Simulation summary

We ran BEEF-vdW on A15 Ti3Ir in Pm-3n and found that its net moment per formula unit is 0.00 μB.